Simulation summary

PbSn₃Te₄ in #65, holes
functional: r²SCAN + SOC
remark: The undoped crystal's own electrons and holes change the coefficient by 10 μV/K or more up to 10¹⁸ per cm³ at 300 K, up to 10¹⁹ at 600 K and up to 10²⁰ at 900 K, and the second set's often at heavier doping and lower temperature too. Those values hang on the gap, and on giving electrons and holes the same relaxation time. r2SCAN usually makes a gap too narrow. HSE06 gives these bands a gap of 0.05 eV
highest power factor over relaxation time (300 K): 53 ×10¹⁰ W/(m K² s)
highest power factor over relaxation time (600 K): 110 ×10¹⁰ W/(m K² s)
highest power factor over relaxation time (900 K): 150 ×10¹⁰ W/(m K² s)

Na₂S₅ in #62, electrons
functional: HSE06 + SOC
highest power factor over relaxation time (300 K): 15 ×10¹⁰ W/(m K² s)
highest power factor over relaxation time (600 K): 28 ×10¹⁰ W/(m K² s)
highest power factor over relaxation time (900 K): 32 ×10¹⁰ W/(m K² s)

BaLaCuSeS₂ in #63, electrons
functional: r²SCAN + SOC
highest power factor over relaxation time (300 K): 4.1 ×10¹⁰ W/(m K² s)
highest power factor over relaxation time (600 K): 11 ×10¹⁰ W/(m K² s)
highest power factor over relaxation time (900 K): 19 ×10¹⁰ W/(m K² s)

RbH₂PO₄·H₂O in #14, holes
functional: HSE06 + SOC
remark: The holes are so heavy that they may hop rather than move in bands, which the calculation assumes
highest power factor over relaxation time (600 K): 2.3 ×10¹⁰ W/(m K² s)
highest power factor over relaxation time (900 K): 2.5 ×10¹⁰ W/(m K² s)

Ag₃NbSe₂S₂ in #35, holes
functional: r²SCAN + SOC
highest power factor over relaxation time (300 K): 15 ×10¹⁰ W/(m K² s)
highest power factor over relaxation time (600 K): 38 ×10¹⁰ W/(m K² s)
highest power factor over relaxation time (900 K): 55 ×10¹⁰ W/(m K² s)

Ba₂ZnSc(BO₃)₃ in #2, electrons
functional: HSE06 + SOC
highest power factor over relaxation time (300 K): 3.2 ×10¹⁰ W/(m K² s)
highest power factor over relaxation time (600 K): 8.7 ×10¹⁰ W/(m K² s)
highest power factor over relaxation time (900 K): 13 ×10¹⁰ W/(m K² s)

CaSn₂Se₃ in #71, electrons
functional: HSE06 + SOC
highest power factor over relaxation time (with a coefficient of at least 100 microvolt per K, 300 K): 12 ×10¹⁰ W/(m K² s)

ordered Ba₀.₇₅Ca₀.₂₅Se in #65, holes
functional: HSE06 + SOC
highest power factor over relaxation time (with a coefficient of at least 100 microvolt per K, 300 K): 8.1 ×10¹⁰ W/(m K² s)

Ta₂FePtSn₂ in #122, electrons
functional: HSE06 + SOC
highest power factor over relaxation time (300 K): 7.1 ×10¹⁰ W/(m K² s)
highest power factor over relaxation time (600 K): 20 ×10¹⁰ W/(m K² s)
highest power factor over relaxation time (900 K): 39 ×10¹⁰ W/(m K² s)

Mg₂B₂₄C in #118, electrons
functional: HSE06 + SOC
highest power factor over relaxation time (300 K): 6.3 ×10¹⁰ W/(m K² s)
highest power factor over relaxation time (600 K): 21 ×10¹⁰ W/(m K² s)
highest power factor over relaxation time (900 K): 41 ×10¹⁰ W/(m K² s)

CaAg₂Te₂ in #164, electrons
functional: HSE06 + SOC
highest power factor over relaxation time (with a coefficient of at least 100 microvolt per K, 900 K): 7.7 ×10¹⁰ W/(m K² s)

Ca₂Zr₇O₁₆ in #148, electrons
functional: HSE06 + SOC
highest power factor over relaxation time (300 K): 11 ×10¹⁰ W/(m K² s)
highest power factor over relaxation time (600 K): 11 ×10¹⁰ W/(m K² s)
highest power factor over relaxation time (900 K): 11 ×10¹⁰ W/(m K² s)

Bi2Te3-type In₂Te₃, holes
functional: r²SCAN + SOC
remark: The undoped crystal's own electrons and holes change the coefficient by 10 μV/K or more up to 10²¹ per cm³ at 300 K, up to 10²¹ at 600 K and up to 10²¹ at 900 K, and the second set's often at heavier doping and lower temperature too. Those values hang on the overlap, and on giving electrons and holes the same relaxation time. r2SCAN can close a real gap. HSE06 gives these bands no gap
highest power factor over relaxation time (300 K): 0.20 ×10¹⁰ W/(m K² s)
highest power factor over relaxation time (600 K): 0.32 ×10¹⁰ W/(m K² s)

BaWTeO₅F₂ in #14, holes
functional: HSE06 + SOC
highest power factor over relaxation time (300 K): 6.7 ×10¹⁰ W/(m K² s)
highest power factor over relaxation time (600 K): 9.7 ×10¹⁰ W/(m K² s)
highest power factor over relaxation time (900 K): 9.8 ×10¹⁰ W/(m K² s)

PtIn₆Si₂O₉ in #225, electrons
functional: HSE06 + SOC
highest power factor over relaxation time (300 K): 7.9 ×10¹⁰ W/(m K² s)
highest power factor over relaxation time (600 K): 21 ×10¹⁰ W/(m K² s)
highest power factor over relaxation time (900 K): 37 ×10¹⁰ W/(m K² s)

LaAuTeS in #166, electrons
functional: r²SCAN + SOC
remark: The undoped crystal's own electrons and holes change the coefficient by 10 μV/K or more up to 10¹⁹ per cm³ at 300 K, up to 10¹⁹ at 600 K and up to 10¹⁹ at 900 K, and the second set's often at heavier doping and lower temperature too. Those values hang on the gap, and on giving electrons and holes the same relaxation time. r2SCAN can close a real gap
highest power factor over relaxation time (300 K): 3.5 ×10¹⁰ W/(m K² s)
highest power factor over relaxation time (600 K): 5.0 ×10¹⁰ W/(m K² s)
highest power factor over relaxation time (900 K): 6.4 ×10¹⁰ W/(m K² s)

RbSn₂Br₅ in #140, electrons
functional: HSE06 + SOC
highest power factor over relaxation time (300 K): 7.3 ×10¹⁰ W/(m K² s)
highest power factor over relaxation time (600 K): 20 ×10¹⁰ W/(m K² s)
highest power factor over relaxation time (900 K): 34 ×10¹⁰ W/(m K² s)

YWB₄ in #55, electrons
functional: r²SCAN + SOC
remark: The undoped crystal's own electrons and holes change the coefficient by 10 μV/K or more up to 10¹⁸ per cm³ at 300 K, up to 10¹⁹ at 600 K and up to 10²⁰ at 900 K, and the second set's often at heavier doping and lower temperature too. Those values hang on the gap, and on giving electrons and holes the same relaxation time. r2SCAN usually makes a gap too narrow. HSE06 gives these bands a gap of 0.44 eV
highest power factor over relaxation time (300 K): 26 ×10¹⁰ W/(m K² s)
highest power factor over relaxation time (600 K): 58 ×10¹⁰ W/(m K² s)
highest power factor over relaxation time (900 K): 78 ×10¹⁰ W/(m K² s)

NaLi2PO4 in Pnma, electrons
functional: r²SCAN + SOC
highest power factor over relaxation time (300 K): 3.1 ×10¹⁰ W/(m K² s)
highest power factor over relaxation time (600 K): 8.8 ×10¹⁰ W/(m K² s)
highest power factor over relaxation time (900 K): 16 ×10¹⁰ W/(m K² s)

SnSO₄ in #2, electrons
functional: HSE06 + SOC
highest power factor over relaxation time (with a coefficient of at least 100 microvolt per K, 300 K): 7.4 ×10¹⁰ W/(m K² s)

K₂Zn(NH₂)₄ in #2, holes
functional: r²SCAN + SOC
highest power factor over relaxation time (300 K): 8.9 ×10¹⁰ W/(m K² s)
highest power factor over relaxation time (600 K): 13 ×10¹⁰ W/(m K² s)
highest power factor over relaxation time (900 K): 13 ×10¹⁰ W/(m K² s)

BaAg₂O₄ in #88, holes
functional: r²SCAN + SOC
remark: The undoped crystal's own electrons and holes change the coefficient by 10 μV/K or more up to 10¹⁹ per cm³ at 900 K, and the second set's often at heavier doping and lower temperature too. Those values hang on the gap, and on giving electrons and holes the same relaxation time. r2SCAN usually makes a gap too narrow; The holes are so heavy that they may hop rather than move in bands, which the calculation assumes
highest power factor over relaxation time (300 K): 17 ×10¹⁰ W/(m K² s)
highest power factor over relaxation time (600 K): 21 ×10¹⁰ W/(m K² s)
highest power factor over relaxation time (900 K): 23 ×10¹⁰ W/(m K² s)

Ba₃GeO₅ in #215, holes
functional: r²SCAN + SOC
highest power factor over relaxation time (300 K): 63 ×10¹⁰ W/(m K² s)
highest power factor over relaxation time (600 K): 100 ×10¹⁰ W/(m K² s)
highest power factor over relaxation time (900 K): 120 ×10¹⁰ W/(m K² s)

SrBiO2(NO3) in Cm, holes
functional: r²SCAN + SOC
highest power factor over relaxation time (300 K): 6.0 ×10¹⁰ W/(m K² s)
highest power factor over relaxation time (600 K): 14 ×10¹⁰ W/(m K² s)
highest power factor over relaxation time (900 K): 20 ×10¹⁰ W/(m K² s)